Simulation summary

crystal  space group  method  result
cubic YCu$_{4}$In  #216  PET-OMat-S (machine-learned potential)  conventional cell volume (Z = 4) 379.2 Å³
tetragonal EuZn$_{2}$Sn$_{2}$  #129  PBE+U  conventional cell volume 248.9 Å³; number of atoms in the cell 10